At the DFT-r2SCAN level, NiGe₄ in P4/nbm, #125 (remark: doubtful) shows a conventional cell volume (Z = 2) of 170.8 Å³ and a volume per atom of 17.08 Å³.
At the DFT-PBEsol level, K₂Cd₂O₃ in P2₁/c, #14 shows a conventional cell volume of 253.8 Å³, a number of atoms in the cell of 14 and a volume per atom of 18.13 Å³.
At the DFT-HSE06 level, zinc-blende GaSb in F4̄3m, #216 shows a conventional cell volume (Z = 4) of 231.4 Å³.
At the DFT-PBEsol level, LaYRe₂CSi₂ in Cm, #8 shows a conventional cell volume of 246.5 Å³ and a number of formula units Z of 2.
According to r²SCAN+rVV10, Ag in C2/m, #12 has a conventional cell volume (72 atoms) of 1320 Å³.
According to PBE+D3(BJ), MoReS4 in P-6m2 has a conventional cell volume (6 atoms) of 102.0 Å³ and a volume per atom of 17.00 Å³.
At the PBE+D3 level, Mg3Cd in P63/mmc shows a conventional cell volume of 165.2 Å³ and a number of atoms in the cell of 8.
According to r²SCAN+rVV10, MgP₄ in C2/c, #15 has a conventional cell volume of 389.0 Å³ and a number of atoms in the cell of 20.
According to DFT-r2SCAN, Sc₂₀O₁₉ in I4/m, #87 has a conventional cell volume of 881.4 Å³ and a number of formula units Z of 2.
At the r²SCAN+rVV10 level, Cs₃Bi₇Se₁₂ in Cm, #8 shows a conventional cell volume (44 atoms) of 1451 Å³.
At the r²SCAN+rVV10 level, Cs2Ba2Te3 in R-3m shows a conventional cell volume (hexagonal axes, Z = 3) of 989.7 Å³.
At the PW91 level, K₂WCl₆ in Fm3̄m, #225 shows a conventional cell volume (Z = 4) of 992.6 Å³ and a volume per atom of 27.57 Å³.
According to DFT-r2SCAN, Ag₃TaTe₄ in I4̄2m, #121 has a conventional cell volume of 515.0 Å³ and a number of atoms in the cell of 16.
According to DFT-r2SCAN, hexagonal LiCdBO₃ has a conventional cell volume (18 atoms) of 194.6 Å³.
At the DFT-r2SCAN level, CaY2Cu in P4/mmm shows a conventional cell volume (4 atoms) of 116.8 Å³ and a volume per atom of 29.19 Å³.
According to DFT-r2SCAN, CaMg₃Se₄ in Cm, #8 has a conventional cell volume (Z = 2) of 454.0 Å³.
At the DFT (LDA) level, BaTaO3 in Pm-3m shows a conventional cell volume (5 atoms) of 66.28 Å³.
At the DFT-r2SCAN level, Ta2V3Ge in R-3m shows a conventional cell volume (hexagonal axes) of 268.9 Å³ and a number of formula units Z of 3.
At the DFT-PBEsol level, CaLaAuCu in F4̄3m, #216 shows a conventional cell volume of 373.6 Å³, a number of formula units Z of 4 and a volume per atom of 23.35 Å³.
According to TPSS, IrRh2Al3 in P4/mmm has a conventional cell volume of 80.47 Å³, a number of formula units Z of 1 and a volume per atom of 13.41 Å³.
At the MACE-MPA-0 (machine-learned potential) level, Mn₃Ni in P6̄m2, #187 shows a conventional cell volume of 44.21 Å³ and a number of formula units Z of 1.
At the PET-OMAD-S (machine-learned potential) level, SrPdIn₃Ga in Cm, #8 shows a conventional cell volume (Z = 4) of 547.2 Å³.
At the r²SCAN+rVV10 level, GdNi in Cmcm shows a conventional cell volume of 160.1 Å³, a number of formula units Z of 4 and a volume per atom of 20.01 Å³.
At the r²SCANh level, YMg₇Al₁₃C₁₄ in P1, #1 shows a conventional cell volume (35 atoms) of 409.5 Å³.